Computed values

Mg2ZrIr3 (Cmmm) by PBEsol => unit-cell volume 373.2 Å³, number of formula units Z 4, volume per atom 15.55 Å³
CoMn (#221) by vdW-DF2 => unit-cell volume (Z = 1) 24.64 Å³, volume per atom 12.32 Å³
Rh4Cu5 (#139) by r2SCAN => unit-cell volume 227.0 Å³, number of formula units Z 2
halite (NaCl) by PBE+D3(BJ) => unit-cell volume (Z = 4) 173.4 Å³
Ra2U3O11 (Cm) by r²SCAN+U => unit-cell volume (32 atoms) 564.8 Å³
Ag2BaHg2O4 (#125) by r2SCAN => unit-cell volume 329.9 Å³, number of atoms in the cell 18, volume per atom 18.33 Å³
K3Al5Te8 (#5) by r²SCAN+rVV10 => unit-cell volume (Z = 2) 1001 Å³, volume per atom 31.27 Å³
LaGa2Al4 (#65) by r2SCAN => unit-cell volume 268.9 Å³, number of atoms in the cell 14, volume per atom 19.21 Å³
Ba4As2Te (#62) by r²SCAN+rVV10 => unit-cell volume 1116 Å³, number of formula units Z 4
Sc5Co4Ni (#123) by HSE06 => unit-cell volume 164.3 Å³, number of formula units Z 1
SrCa(O2)2 (#5) by r²SCAN+rVV10 => unit-cell volume 159.4 Å³, number of formula units Z 2, volume per atom 13.28 Å³
FeCdGa5 (Ama2) by SevenNet-l3i5 (machine-learned potential) => unit-cell volume 468.5 Å³, number of atoms in the cell 28, volume per atom 16.73 Å³
BaVI4 (#10) by vdW-DF-cx => unit-cell volume (Z = 1) 227.0 Å³, volume per atom 37.83 Å³
Rh2O3(II)-type In2O3 by PBEsol => unit-cell volume 246.9 Å³, number of atoms in the cell 20
BaIr2Ge2 (#14) by r2SCAN => unit-cell volume (20 atoms) 439.0 Å³
Be3ZnSeTe3 (Pm) by HISS+SOC => unit-cell volume 179.3 Å³, number of formula units Z 1, volume per atom 22.42 Å³